Simulation summary

r²SCAN predicts that tetragonal YNbO4 has a conventional cell volume of 296.8 Å³ and a number of atoms in the cell of 24.
rVV10 predicts that cubic USi3 (space group Pm-3m, cubic) has a conventional cell volume of 66.58 Å³ and a number of atoms in the cell of 4.
r2SCAN+SOC gives tetragonal Y4Ru3Pd (space group P4/mmm, tetragonal) a conventional cell volume (Z = 1) of 159.1 Å³ and a volume per atom of 19.89 Å³.
HSE predicts that rhombohedral Ti3NbRu (space group R3m, rhombohedral) has a conventional cell volume (hexagonal axes, 15 atoms) of 240.9 Å³.
r²SCAN gives LT-TiPtGe a conventional cell volume of 210.6 Å³ and a number of formula units Z of 4.
HSE gives monoclinic K2AuBr5 (space group C2/m, monoclinic) a conventional cell volume of 579.4 Å³ and a number of atoms in the cell of 16.
GGA-PBEsol gives orthorhombic Ta2O5 (space group Pmm2, orthorhombic) a conventional cell volume of 173.5 Å³ and a number of formula units Z of 2.
optB88-vdW gives monoclinic AgPt7Ge2 (space group Cm, monoclinic) a conventional cell volume of 340.5 Å³ and a number of formula units Z of 2.
PET-OMat-S (machine-learned potential) gives orthorhombic CdHgAs4 (space group F222, orthorhombic) a conventional cell volume of 651.4 Å³ and a number of formula units Z of 4.
GGA-PBE gives monoclinic KFeCr2O8 (space group C2/m, monoclinic) a conventional cell volume (Z = 2) of 386.9 Å³ and a volume per atom of 16.12 Å³.
MACE-MPA-0 (machine-learned potential) gives stannite Cu2HgSnSe4 a conventional cell volume of 408.7 Å³ and a number of atoms in the cell of 16.
r²SCAN predicts that monoclinic Gd5Tc2O12 (space group C2/m, monoclinic) has a conventional cell volume (38 atoms) of 514.5 Å³.
r²SCAN gives Sm2GaGe (space group P21/m) a conventional cell volume (8 atoms) of 197.0 Å³.
r²SCAN predicts that cubic SrPtGa (space group P213, cubic) has a conventional cell volume of 301.4 Å³, a number of formula units Z of 4 and a volume per atom of 25.11 Å³.
GGA-PBEsol predicts that monoclinic Cd2MgCaSe4 (space group P2/m, monoclinic) has a conventional cell volume of 181.0 Å³ and a number of formula units Z of 1.
r2SCAN+rVV10 predicts that triclinic C12H14N4S2 (space group P-1, triclinic) has a conventional cell volume of 317.1 Å³, a number of formula units Z of 1 and a volume per atom of 9.910 Å³.
PET-OMat-S (machine-learned potential) predicts that orthorhombic PtNiSi2 (space group Pmc21, orthorhombic) has a conventional cell volume (8 atoms) of 109.6 Å³.
r2SCAN+rVV10 gives Cu2CdSiTe2S2 (space group Fmm2) a conventional cell volume (Z = 4) of 734.7 Å³ and a volume per atom of 22.96 Å³.
GGA-PBEsol gives tetragonal CoFe3 (space group P4/mmm, tetragonal) a conventional cell volume of 44.02 Å³ and a number of atoms in the cell of 4.
CHGNet 0.3.0 (machine-learned potential) gives monoclinic TaVMoSi6 (space group P2, monoclinic) a conventional cell volume of 123.6 Å³ and a number of formula units Z of 1.
PET-OMat-S (machine-learned potential) gives tetragonal CaZnBiSb (space group I4/mmm, tetragonal) a conventional cell volume (16 atoms) of 431.2 Å³.
r²SCAN predicts that orthorhombic PdB (space group Cmcm, orthorhombic) has a conventional cell volume (Z = 4) of 83.43 Å³.
r²SCAN gives tetragonal RuIn3 (space group P42/mnm, tetragonal) a conventional cell volume (16 atoms) of 361.1 Å³ and a volume per atom of 22.57 Å³.
r²SCAN predicts that orthorhombic Ba2Ir3Si5 (space group Ibam, orthorhombic) has a conventional cell volume of 756.4 Å³ and a number of atoms in the cell of 40.
r²SCAN gives orthorhombic Nb5AuBeAl (space group Fmmm, orthorhombic) a conventional cell volume of 1063 Å³ and a number of formula units Z of 8.
HSE predicts that BiIn7Sb2Te6 (space group P3m1) has a conventional cell volume (16 atoms) of 604.8 Å³.
MACE-MPA-0 (machine-learned potential) predicts that tetragonal FeRh4ZnIn2 (space group P4/mmm, tetragonal) has a conventional cell volume of 123.4 Å³, a number of atoms in the cell of 8 and a volume per atom of 15.43 Å³.
rev-vdW-DF2 predicts that rhombohedral InSbSe3 (space group R3m, rhombohedral) has a conventional cell volume (hexagonal axes) of 395.9 Å³ and a number of formula units Z of 3.
DFT-LDA gives Ti2VSn (space group P42/mmc) a conventional cell volume of 127.0 Å³ and a number of formula units Z of 2.
MACE-MPA-0 (machine-learned potential) predicts that KLaNb2O6 (space group P4/mmm) has a conventional cell volume (10 atoms) of 134.9 Å³.
r2SCAN+D4 gives monoclinic AcGeTe6 (space group Cm, monoclinic) a conventional cell volume of 521.9 Å³, a number of formula units Z of 2 and a volume per atom of 32.62 Å³.
vdW-DF2 predicts that rhombohedral Bi2In2S (space group R-3m, rhombohedral) has a conventional cell volume (hexagonal axes, Z = 3) of 496.2 Å³.